Computed values

Within r²SCAN, Ag2HgSiSeS3(110) (Cm) is found to have a surface energy σ of 0.30 J/m2.